Compound & Space group & Functional & Result \\
\hline
Sc$_{4}$Pt$_{3}$In intermetallic & P4/mmm, #123 & r²SCAN & E above hull 66 meV atom⁻¹; crystal binding energy relative to isolated atoms 5.53 eV per atom; DOS at E$_{F}$ 0.52 per eV per atom; band value of the electronic specific heat coefficient 9.76 mJ/(mol K²); density ρ 9.75 g/cc; formation energy with SOC -1.065 eV per atom \\
LiSr$_{4}$Tl$_{3}$ intermetallic & R$\bar{3}$m, #166 & r²SCAN & E above hull 2 meV atom⁻¹; crystal binding energy relative to isolated atoms 2.29 eV per atom; DOS at E$_{F}$ 0.49 per eV per atom; band value of the electronic specific heat coefficient 9.28 mJ/(mol K²); density ρ 5.90 g/cc; formation energy with SOC -0.458 eV per atom \\
Ca2Co5C4 & Fmmm & r²SCAN & E above hull 175 meV atom⁻¹; crystal binding energy relative to isolated atoms 5.25 eV per atom; DOS at E$_{F}$ 0.41 per eV per atom; band value of the electronic specific heat coefficient 10.6 mJ/(mol K²); density ρ 5.99 g/cc \\
Ca6AuIn5 & Cmmm & r²SCAN & E above hull 24 meV atom⁻¹; crystal binding energy relative to isolated atoms 2.93 eV per atom; DOS at E$_{F}$ 0.48 per eV per atom; band value of the electronic specific heat coefficient 13.4 mJ/(mol K²); density ρ 5.10 g/cc; formation energy with SOC -0.609 eV per atom \\